Simulation summary

crystal & space group & system & method & remark & result \\
\hline
Zr5Pb3Sb & P63/mcm & - & r2SCAN & - & absorption of a small sphere in water (400 to 700 nm) 12 μm²/μm³; absorption of a small sphere in water (700 to 1350 nm) 5.0 μm²/μm³ \\
rhombohedral Ba$_2$NiTe$_3$O$_{12}$ & #166 & - & HSE06 & - & sizes of the largest moments within atomic spheres (Ni) 1.72 μB \\
triclinic La$_2$Ru$_2$In$_3$ & #2 & - & r2SCAN & - & interband ε2 (3 eV) 16; interband ε2 (5 eV) 8.8 \\
monoclinic CaThSi$_2$ & #15 & - & r2SCAN & - & bulk modulus 75 GPa \\
RbK2AlP2 & Ibam & - & r²SCAN+rVV10 & - & quadrupole coupling size (K) 4.93 MHz; highest NQR line (K) 2.64 MHz; field gradient Vzz (Al) -0.34 ×10²¹ V/m²; field gradient's asymmetry (Al) 0.78; quadrupole coupling size (Al) 1.19 MHz; highest NQR line (Al) 0.326 MHz \\
La2CuGa3 & P6/mmm & - & r2SCAN & - & formation energy -0.6 eV/atom \\
rhombohedral Pd$_3$Te$_8$ & #148 & - & r²SCAN+rVV10 & - & interband ε2 (0.5 eV) 107; interband ε2 (0.75 eV) 68; interband ε2 (1 eV) 35; interband ε2 (1.25 eV) 24; interband ε2 (1.5 eV) 21; interband ε2 (2 eV) 19 \\
tetragonal ThZnGe$_2$ & #139 & - & r2SCAN & - & colour CIELAB (L*) 77; colour CIELAB (a*) -1; colour CIELAB (b*) -5; colour CIELAB (C*) 6 \\
orthorhombic Sr$_2$MgSb$_2$ & #36 & (100) slab, 4.7 Å film & HISS & - & surface electron affinity 3.0 eV \\
tetragonal Ca$_6$MoO$_8$ & #139 & - & r²SCAN+U & without LO-TO splitting & highest zone-center phonon 601 cm-1 \\
orthorhombic Rh$_2$B & #62 & (010) slab, 5.7 Å film & PBEsol & - & calculated band gap 0.0 eV \\
CaAgCrF6 & P-31c & - & r²SCAN+U & - & hole mass (in the ab plane) 8.4 m_e; hole mass (along c) 5.3 m_e \\